CaTiAsTe [R3m] by DFT (r2SCAN) → ρ 5.00 g/cc, energy above the lowest-energy combination of other phases 283 meV atom⁻¹, E_coh 4.18 eV per atom, Fermi-level density of states 0.11 per eV per atom